Compound	Symmetry	Functional	Result
Ag2GeSiS4	Fmm2	PBEsol	conventional cell volume (32 atoms) 663.3 Å³
Li8ThO6	R-3, no. 148	r2SCAN	conventional cell volume (hexagonal axes, Z = 3) 457.2 Å³
wolframite-type ScNbO4	P2/c	PBEsol	conventional cell volume (12 atoms) 138.1 Å³
ordered Sn0.125Ge0.5Si0.375	P-43m, no. 215	HSE06	conventional cell volume (8 atoms) 184.2 Å³
La2GaAlO6	P4/mmm, no. 123	PBE	conventional cell volume 116.2 Å³; number of formula units Z 1
LuNi2Ge2	I4/mmm	PBEsol	conventional cell volume (10 atoms) 151.7 Å³
La3Lu4Pd2Ag3	P4/mmm, no. 123	r2SCAN	conventional cell volume (Z = 1) 292.9 Å³
mullite-type Bi2Al4O9	-	PBEsol	conventional cell volume 357.9 Å³; number of atoms in the cell 30; volume per atom 11.93 Å³
Mn3Ag2	I4/mmm	r2SCAN	conventional cell volume 162.6 Å³; number of formula units Z 2; volume per atom 16.26 Å³
Sr2Ag3ZnGa4	P-4m2, no. 115	r2SCAN	conventional cell volume (10 atoms) 214.8 Å³
Na2Au2Ge	Fdd2, no. 43	r2SCAN	conventional cell volume (40 atoms) 905.2 Å³
LuAg5F8	I-4	r2SCAN	conventional cell volume 374.6 Å³; number of formula units Z 2
Pb7ZnTi8O24	Pm, no. 6	B3LYP	conventional cell volume (40 atoms) 568.0 Å³
Sc2CoGa2	C2/m, no. 12	r2SCAN	conventional cell volume (20 atoms) 347.8 Å³; volume per atom 17.39 Å³
PtCu	P4/mmm, no. 123	HSE06	conventional cell volume (Z = 1) 27.21 Å³
NbWNi2Ge2	Pmn2_1, no. 31	PBEsol	conventional cell volume 162.9 Å³; number of atoms in the cell 12; volume per atom 13.58 Å³
Zn3N2	P6_3/mmc, no. 194	r2SCAN	conventional cell volume (Z = 2) 116.3 Å³
AcWN3	R3c, no. 161	HSE06	conventional cell volume (hexagonal axes, Z = 6) 402.6 Å³
LiRbTe	F-43m	r2SCAN+rVV10	conventional cell volume 473.0 Å³; number of atoms in the cell 12
Zn8Ta7O24(NSO3)	Pm	r2SCANh	conventional cell volume 576.4 Å³; number of atoms in the cell 44
SrNbF6	Fm-3m, no. 225	PBEsol	conventional cell volume 669.6 Å³; number of formula units Z 4
TiTaW2	P4/mmm, no. 123	PBE+rVV10L	conventional cell volume 65.90 Å³; number of formula units Z 1; volume per atom 16.47 Å³
Sc3FeAl3Si2	P-62m, no. 189	PBE	conventional cell volume 150.1 Å³; number of atoms in the cell 9
orthorhombic AgInS2	-	r2SCAN+rVV10	conventional cell volume (Z = 4) 388.3 Å³